formula; space group; system; theory; remark; result
amorphous Zn76Ge15Si9 oxide; -; -; r²SCAN with HSE06's shift; a learned potential made the glass; n(633 nm) 1.912
In₂GaP₃; R3, rhombohedral; -; PET-OMat-S (machine-learned potential); -; lowest zone-center optical phonon frequency (negative if imaginary) 57.02 cm⁻¹
Eu₃Ga₈; Immm, orthorhombic; -; r2SCAN; -; net spin moment 1.9 μ_B/atom
ordered Mg₀.₅Cd₀.₂₅Zn₀.₂₅Te₀.₇₅Se₀.₂₅; Pmm2, orthorhombic; -; LDA; -; electron effective mass 0.12 m_0
ZnIn₂SeS₃; P2/m, monoclinic; hole carriers; HSE06+SOC; -; "(PF/τ)_max (300 K) 6.1 ×10¹⁰ W/(m K² s); (PF/τ)_max (600 K) 18 ×10¹⁰ W/(m K² s); (PF/τ)_max (900 K) 28 ×10¹⁰ W/(m K² s)"
TiMo₅Si₂; P4̄m2, tetragonal; -; r2SCAN; -; "ω_p 4.52 eV; root mean square (RMS) electron velocity on the Fermi surface 5.15 ×10⁵ m/s; resistivity–mean free path product (ρλ) 12.7 ×10⁻¹⁶ Ω m²; min. plasma freq. 4.01 eV; plasma frequency along the direction where it is highest 4.76 eV; best-axis ρλ 11.6 ×10⁻¹⁶ Ω m²"
BaNi₂N₄; Cmmm, orthorhombic; -; r2SCAN; -; "CIELAB lightness L* 69; CIE a* -1; color parameter b* 8; metric chroma C*_ab 8"
Sr₂IrPdIn₄; Amm2, orthorhombic; -; r2SCAN; -; "In 5p orbital occupancy per atom 2.3; barycentre of the filled part of the In 5p band referenced to the Fermi energy -2.61 eV"